{"formula": "Cu1 Lu1 O2", "sg": "P6_3/mmc, No. 194", "case": "electron carriers", "xc": "r²SCAN + spin-orbit coupling", "Seebeck coefficient at 300 K (doping 1e+18 per cm³) [μV/K]": -450, "Seebeck coefficient at 300 K (doping 1e+19 per cm³) [μV/K]": -256, "Seebeck coefficient at 300 K (doping 1e+20 per cm³) [μV/K]": -91, "Seebeck coefficient at 300 K (doping 1e+21 per cm³) [μV/K]": -57}
{"formula": "ordered AlAs0.5P0.5", "sg": "P-4m2, No. 115", "case": "electron carriers", "xc": "HSE06 + spin-orbit coupling", "Seebeck coefficient at 300 K (doping 1e+18 per cm³) [μV/K]": -342, "Seebeck coefficient at 300 K (doping 1e+19 per cm³) [μV/K]": -159, "Seebeck coefficient at 300 K (doping 1e+20 per cm³) [μV/K]": -58}
{"formula": "Ba2 H6 Os1", "sg": "Fm-3m, No. 225", "case": "electron carriers", "xc": "HSE06 + spin-orbit coupling", "Seebeck coefficient at 300 K (doping 1e+18 per cm³) [μV/K]": -713, "Seebeck coefficient at 300 K (doping 1e+19 per cm³) [μV/K]": -515, "Seebeck coefficient at 300 K (doping 1e+20 per cm³) [μV/K]": -316, "Seebeck coefficient at 300 K (doping 1e+21 per cm³) [μV/K]": -118}
{"formula": "PdO2", "sg": "Pnnm", "case": "electrons", "xc": "r²SCAN + spin-orbit coupling", "remark": "The undoped crystal's own electrons and holes change the coefficient by 10 μV/K or more up to 10²⁰ per cm³ at 600 K and up to 10²⁰ at 900 K, and the second set's often at heavier doping and lower temperature too. Those values hang on the gap, and on giving electrons and holes the same relaxation time. r2SCAN usually makes a gap too narrow. HSE06 gives these bands a gap of 1.41 eV", "Seebeck coefficient at 300 K (doping 1e+18 per cm³) [μV/K]": -695, "Seebeck coefficient at 300 K (doping 1e+19 per cm³) [μV/K]": -501, "Seebeck coefficient at 300 K (doping 1e+20 per cm³) [μV/K]": -306, "Seebeck coefficient at 300 K (doping 1e+21 per cm³) [μV/K]": -135}
{"formula": "Al1 Bi1 Cu2 Se4", "sg": "I-42m, No. 121", "case": "free holes", "xc": "HSE06 + spin-orbit coupling", "Seebeck coefficient at 300 K (doping 1e+18 per cm³) [μV/K]": 549, "Seebeck coefficient at 300 K (doping 1e+19 per cm³) [μV/K]": 353, "Seebeck coefficient at 300 K (doping 1e+20 per cm³) [μV/K]": 170, "Seebeck coefficient at 300 K (doping 1e+21 per cm³) [μV/K]": 46}
{"formula": "Ag1 Al1 Se4 Sn1", "sg": "I-4, No. 82", "case": "electron carriers", "xc": "HSE06 + spin-orbit coupling", "Seebeck coefficient at 300 K (doping 1e+18 per cm³) [μV/K]": -298, "Seebeck coefficient at 300 K (doping 1e+19 per cm³) [μV/K]": -124, "Seebeck coefficient at 300 K (doping 1e+20 per cm³) [μV/K]": -35}
{"formula": "Ca2Ti7O16", "sg": "R-3", "case": "holes", "xc": "HSE06 + spin-orbit coupling", "Seebeck coefficient at 300 K (doping 1e+18 per cm³) [μV/K]": 666, "Seebeck coefficient at 300 K (doping 1e+19 per cm³) [μV/K]": 468, "Seebeck coefficient at 300 K (doping 1e+20 per cm³) [μV/K]": 274, "Seebeck coefficient at 300 K (doping 1e+21 per cm³) [μV/K]": 110}
{"formula": "Ag1 Al1 Sn1 Te4", "sg": "I-4, No. 82", "case": "free holes", "xc": "HSE06 + spin-orbit coupling", "Seebeck coefficient at 300 K (doping 1e+18 per cm³) [μV/K]": 332, "Seebeck coefficient at 300 K (doping 1e+19 per cm³) [μV/K]": 162, "Seebeck coefficient at 300 K (doping 1e+20 per cm³) [μV/K]": 83, "Seebeck coefficient at 300 K (doping 1e+21 per cm³) [μV/K]": 46}